DFT results

When Cu<sub>10</sub>InSn [C2/m, #12] (under biaxial strain of -2.4% in the (010) plane, other dimensions fixed) is calculated with HSE06, the computed E<sub>g</sub> is 0.00 eV. When SiO<sub>2</sub> (100) [I-42d] on a cubic CsPbBr<sub>3</sub> (110) substrate is calculated with r²SCAN+rVV10, the minimum distance across the interface d<sub>min</sub> is 2.24 Å.